DFT results

- FeSe₂O₅ (Pbcn, orthorhombic): r²SCAN+U number of 3d electrons per iron atom in filled states 6.1, occupied Fe 3d band center relative to the valence band maximum -3.26 eV, number of 4p electrons per selenium atom in filled states 2.0, occupied Se 4p band center relative to the valence band maximum -6.22 eV, number of 2p electrons per oxygen atom in filled states 4.8, occupied O 2p band center relative to the valence band maximum -4.24 eV
- Sc2ZrCu4Si4 (Immm): r2SCAN meta-GGA number of 3p electrons per silicon atom in filled states 3.4, occupied Si 3p band center relative to the Fermi level -3.68 eV